Calculated properties

Stillinger-Weber (force field) predicts that CdZn4S2Se3 [Imm2] has a unit cell volume of 452.5 Å³ and a number of formula units Z of 2.
SevenNet-0 (machine-learned potential) gives Al3Ga2Mg3Zn [#189] a unit cell volume of 166.7 Å³ and a number of formula units Z of 1.
PBEsol+U gives Ba2SnTiO6 [Fm-3m] a unit cell volume of 542.0 Å³ and a number of atoms in the cell of 40.
r2SCAN meta-GGA predicts that NiScSi [#129] has a unit cell volume of 91.80 Å³, a number of formula units Z of 2 and a volume per atom of 15.30 Å³.
DFT (PBEsol) predicts that ordered Mg0.25Hg0.25Zn0.5S [#121] has a unit cell volume (16 atoms) of 342.5 Å³.
r2SCAN meta-GGA predicts that TaTc2Zr [#225] has a unit cell volume of 266.9 Å³ and a number of formula units Z of 4.
PET-OMAD-S (machine-learned potential) predicts that ordered Sc0.75In0.125Al0.125N [#111] has a unit cell volume of 221.1 Å³ and a number of atoms in the cell of 16.
r2SCAN meta-GGA predicts that Au4CaInY2 [#166] has a unit cell volume (hexagonal axes, 24 atoms) of 528.5 Å³.
r2SCAN meta-GGA gives low-temperature argyrodite Cu8GeS6 a unit cell volume of 475.2 Å³, a number of formula units Z of 2 and a volume per atom of 15.84 Å³.
rev-vdW-DF2 predicts that In4Al2N5Sb [P3m1] has a unit cell volume (12 atoms) of 196.2 Å³ and a volume per atom of 16.35 Å³.
MACE-MPA-0 (machine-learned potential) predicts that Na2ScSbSe4 [P2/m] has a unit cell volume (8 atoms) of 200.0 Å³.
LAK predicts that ReSTe [#216] has a unit cell volume (48 atoms) of 1087 Å³ and a volume per atom of 22.64 Å³.
r2SCAN meta-GGA gives SnGeSi4 [Cm] a unit cell volume (Z = 4) of 587.8 Å³.
PET-OMAD-S (machine-learned potential) predicts that ScIn2AlN4 [R-3m] has a unit cell volume (hexagonal axes) of 267.2 Å³ and a number of formula units Z of 3.
DFT (PBEsol) gives GeSnSr [#156] a unit cell volume of 85.11 Å³ and a number of atoms in the cell of 3.
SevenNet-l3i5 (machine-learned potential) predicts that Sr2Bi2O2Te3 [C2/m] has a unit cell volume (18 atoms) of 517.5 Å³.